Simulation summary

formula & symmetry & functional & remark & result \\
\hline
Al2Ca3O12Si3 & #230 & rVV10 & - & volume of the unit cell (160 atoms) 1710 Å³ \\
SiC & P-6m2 & rSCAN & - & volume of the conventional unit cell (Z = 1) 17.93 Å³; volume per atom 8.966 Å³ \\
AsBaCu & #194 & r2SCAN+rVV10 & - & volume of the conventional unit cell 148.2 Å³; number of formula units Z 2; volume per atom 24.70 Å³ \\
AlIrMgZr & #216 & PBEsol & - & cell volume V 261.5 Å³; number of atoms in the cell 16 \\
Cu2P4Rb5Ta & #14 & r2SCAN & - & unit cell volume (48 atoms) 1478 Å³ \\
pyrite-type nickel diphosphide & - & r2SCAN & - & volume of the unit cell (Z = 4) 160.6 Å³ \\
BaCo2N2 & P-3m1 & r2SCAN & - & unit-cell volume 67.40 Å³; number of formula units Z 1; volume per atom 13.48 Å³ \\
Co4MoTi5 & #123 & PBEsol & - & cell volume V (10 atoms) 131.4 Å³ \\
Ni2PtRu3Si3 & #38 & PBE & - & unit cell volume (Z = 2) 232.1 Å³ \\
Co6LuScTi4 & #139 & r2SCAN & - & volume of the conventional unit cell (24 atoms) 344.7 Å³; volume per atom 14.36 Å³ \\
C20H13NO2 & #4 & r2SCAN+rVV10 & - & cell volume V (72 atoms) 719.3 Å³; volume per atom 9.990 Å³ \\
ordered Ge0.9Sn0.1 & #82 & optPBE-vdW & - & unit-cell volume (20 atoms) 505.1 Å³ \\
Al4CuPd & #123 & PBE & - & conventional cell volume 102.0 Å³; number of atoms in the cell 6 \\
WO3 (tungstic oxide) & #14 & r2SCAN & - & conventional cell volume (16 atoms) 212.5 Å³ \\
beta-strontium cyanamide & #166 & PBEsol & - & cell volume V (hexagonal axes) 202.2 Å³; number of formula units Z 3 \\
half-Heusler AuScSn & #216 & PBEsol & - & unit cell volume (12 atoms) 264.7 Å³; volume per atom 22.06 Å³ \\
B2 MnNi & - & HISS & - & unit cell volume 26.01 Å³; number of atoms in the cell 2 \\
HfO6Pb2Ti & #225 & PBEsol & - & unit-cell volume (40 atoms) 519.9 Å³ \\
PtSe2 & Pnma & PBEsol & - & cell volume (12 atoms) 239.0 Å³ \\
PtCuAlAs & Pmn21 & MACE-MPA-0 (machine-learned potential) & doubtful: it relaxed to a cell whose proportions differ from the given one's by over 8% & unit cell volume 126.0 Å³; number of atoms in the cell 8 \\
I3InLiTl & #11 & r2SCAN+rVV10 & - & unit cell volume 480.8 Å³; number of atoms in the cell 12 \\
infinite-layer CuO2Sr & #123 & LDA & - & unit-cell volume (Z = 1) 49.87 Å³; volume per atom 12.47 Å³ \\
scheelite-type zirconium germanate & - & r2SCAN & - & unit cell volume (24 atoms) 251.5 Å³ \\
PdSn2 & #58 & HISS+SOC & - & volume of the unit cell 132.9 Å³; number of atoms in the cell 6 \\